Calculated properties

Crystal & Symmetry & System & Theory & Result \\
\hline
ordered BeSe$_{0.5}$S$_{0.5}$ & P-4m2 & 4/4 SL & GGA-PBEsol & average lattice thermal conductivity at 300 K 61.85 W/(m K); lattice contribution to the thermal conductivity normal to the c axis at 300 K 75.79 W/(m K); c-axis κ$_{lat}$ at 300 K 33.97 W/(m K); Tr(κ$_{L}$)/3 at 300 K with zero isotopic mass variance 87.54 W/(m K) \\
BeGaZr & P-6m2 & - & GGA-PBEsol & electron-phonon resistivity at 300 K 22.8 μΩ cm \\